DFT results

We ran HSE06 on Lu3InO6 (C2/m) and found that its unit cell volume is 512.0 Å³ and its number of atoms in the cell is 40.